First-principles data

formula, space group, case, functional, remark, result
BaZn, Pm-3m, -, GGA-PBEsol, without LO-TO splitting, top zone-centre optical mode 108 1/cm
IrSeI, Pnma, no spin, optB86b-vdW, -, volume 25.0 Å3/atom